DFT (r2SCAN) run on hexagonal Ta₄AlC₂As (No. 187) finished: EFG tensor eigenvalue V_zz for As = -1.11 ×10²¹ V/m², η_Q(As) = 0.00, magnitude of e²qQ/h at the As site = 8.38 MHz, highest nuclear quadrupole resonance frequency of arsenic = 4.19 MHz